[r2SCAN+rVV10] Zr5Ni2 (C2/c): unit cell volume = 553.2 Å³, number of formula units Z = 4
[HSE06+D3(BJ)] SbN2Se2 (C2/m): unit cell volume (10 atoms) = 244.9 Å³, volume per atom = 24.49 Å³
[PET-OMat-S (machine-learned potential)] WCo3Cu2 (P4/mmm): unit cell volume = 71.96 Å³, number of formula units Z = 1
[GGA-PBEsol] Zn6S5Se (C222): unit cell volume = 472.9 Å³, number of atoms in the cell = 24, volume per atom = 19.70 Å³
[AM05] Sc5Si3 (P63/mcm): unit cell volume (16 atoms) = 304.8 Å³
[HSEsol] jadarite NaLiHSiB3O8: unit cell volume = 583.8 Å³, number of atoms in the cell = 60, volume per atom = 9.730 Å³
[HSE] α-cadmium sulfate: unit cell volume = 151.3 Å³, number of formula units Z = 2
[r²SCAN] CoNi4Zn2Al3 (P4/mmm): unit cell volume (10 atoms) = 116.0 Å³